Within r²SCAN+U, Mg₂Ni₉O₁₃ [C2/m, monoclinic] is found to have a rigidity modulus of 68.4 GPa, an E-modulus of 183 GPa, a Poisson ratio of 0.34, a crystal density of 5.90 g cm⁻³, a bulk modulus under hydrostatic loading of 184 GPa and a universal anisotropy index (5G_V/GR + KV/KR − 6) of 0.61.

Within r²SCAN, AgAuZn₂ [Fm3̄m, cubic] is found to have a rigidity modulus of 26.9 GPa, an E-modulus of 75.3 GPa, a Poisson ratio of 0.40, a crystal density of 11.7 g cm⁻³, a bulk modulus under hydrostatic loading of 124 GPa and a universal anisotropy index (5G_V/GR + KV/KR − 6) of 8.2.

P₄TiW₃ [Pm, monoclinic] was studied in r²SCAN, where its rigidity modulus equals 117 GPa, its E-modulus equals 291 GPa, its Poisson ratio equals 0.24, its crystal density equals 10.2 g cm⁻³, its bulk modulus under hydrostatic loading equals 180 GPa and its universal anisotropy index (5G_V/GR + KV/KR − 6) equals 0.80.

PdCu [I41/amd] was studied in r²SCAN, where its rigidity modulus equals 47 GPa and its E-modulus equals 130 GPa.